Computed values

SrIrGe3 in I4mm, neutral Ge vacancy (V_Ge) (5-fold site), simulation box of 25 atoms by r2SCAN meta-GGA -> DOS within ~0.4 eV of EF 0.370 states/eV per atom